Computed values

compound; space group; functional; remark; result
BaCu3Si; P4/nmm, #129; GGA-PBEsol; -; "unit cell volume 183.3 Å³; number of formula units Z 2; volume per atom 18.33 Å³"
As4O3S3; C2, #5; PBE+D3(BJ); -; "volume of the conventional unit cell 402.4 Å³; number of atoms in the cell 20"
ScSbO3; R-3; r²SCAN+D4; -; "volume of the unit cell (hexagonal axes, Z = 6) 485.4 Å³; volume per atom 16.18 Å³"
UB6O12; R-3, #148; r²SCAN; -; unit cell volume (hexagonal axes, Z = 3) 815.7 Å³
Cs2U3O8(TeO3)2; P-1; r²SCAN; -; conventional cell volume (Z = 1) 414.5 Å³
CaIrFeP2; I-4m2, #119; GGA-PBEsol; -; "unit-cell volume 147.6 Å³; number of formula units Z 2; volume per atom 14.76 Å³"
Sc3AlN4; P-43m, #215; WC; -; "cell volume V 106.4 Å³; number of formula units Z 1"
RhPd12Ag3; P4/mmm, #123; r²SCAN; -; unit cell volume (16 atoms) 244.6 Å³
CsCuZrN2; P-4m2, #115; GGA-PBE; -; "cell volume (Z = 1) 102.6 Å³; volume per atom 20.53 Å³"
LaTe3; Cmcm, #63; PBE+D3(BJ); -; "unit cell volume 498.9 Å³; number of atoms in the cell 16"
AgGeSiAsP2; P1, #1; SevenNet-0 (machine-learned potential); doubtful: it relaxed to a cell whose proportions differ from the given one's by over 8%; "volume of the conventional unit cell 258.1 Å³; number of atoms in the cell 12"
CdHg2Zn2Se5; I-4m2, #119; GGA-PBEsol; -; "cell volume 519.1 Å³; number of atoms in the cell 20"
MnTiBr5; C2/m, #12; r²SCAN+U+rVV10; -; "unit cell volume (28 atoms) 790.7 Å³; volume per atom 28.24 Å³"
TiWMoCo; Imm2, #44; SOGGA11; -; "conventional cell volume 119.9 Å³; number of atoms in the cell 8"
Y2O2(SeO4); I41/acd, #142; r²SCAN; -; "unit cell volume 907.9 Å³; number of formula units Z 8; volume per atom 12.61 Å³"
Sr2Sc2O5; C2/m, #12; MACE-MPA-0 (machine-learned potential); -; conventional cell volume (18 atoms) 274.2 Å³
Y4Sc5Zr2Rh9B16; P-6m2; r²SCAN; -; "unit cell volume (Z = 1) 455.8 Å³; volume per atom 12.66 Å³"
KRbLiHgF6; P4/nmm, #129; r²SCAN; -; "unit cell volume 295.1 Å³; number of atoms in the cell 20"
Ca5Nb4O15; P-3c1, #165; r²SCAN; -; "cell volume V 595.7 Å³; number of atoms in the cell 48"
Y2Fe3Ir; P63/mmc, #194; r²SCAN; -; "volume of the conventional unit cell 206.2 Å³; number of formula units Z 2; volume per atom 17.18 Å³"
CrGaV2O8; C2/m, #12; HSE; -; "cell volume 277.0 Å³; number of formula units Z 2"
Zr3TiBi2P2; P3m1, #156; SG4; -; "volume of the unit cell 163.9 Å³; number of formula units Z 1"
InAl3SbAs3; P3m1; r²SCAN; -; "volume of the unit cell 206.4 Å³; number of atoms in the cell 8"
TaMoRuRh5; Amm2, #38; r²SCAN; -; "unit-cell volume 227.2 Å³; number of atoms in the cell 16"
HfNF; R-3m, #166; r²SCAN; -; "unit-cell volume (hexagonal axes) 207.2 Å³; number of atoms in the cell 18"
WPdP8; C2, #5; r²SCAN; -; conventional cell volume (Z = 2) 340.4 Å³
LaNiAl3; I-4m2, #119; r²SCAN; -; conventional cell volume (Z = 2) 194.7 Å³
AlB2-type HfB2; P6/mmm, #191; GGA-PBE; -; "volume of the conventional unit cell (3 atoms) 29.88 Å³; volume per atom 9.961 Å³"
ThSb3N; P4/nmm, #129; r²SCAN+rVV10; -; cell volume V (10 atoms) 254.3 Å³
SnB4O7; P2/c, #13; r²SCAN; -; "unit cell volume (Z = 2) 260.2 Å³; volume per atom 10.84 Å³"
InSbTe3; Immm; LDA; -; conventional cell volume (Z = 4) 599.9 Å³
Y3AgN; Pm-3m, #221; r²SCAN; -; unit cell volume (Z = 1) 110.1 Å³